First-principles data

r2SCAN+rVV10 predicts that amorphous Al64Si31P5 oxide (remark: a learned potential made the glass) has a density of 2.773 g/cm³, a Young's modulus of 110 GPa, a mean coordination of the cations of 4.26, a mean bond length of 1.736 Å and a formation energy of -3.06 eV/atom.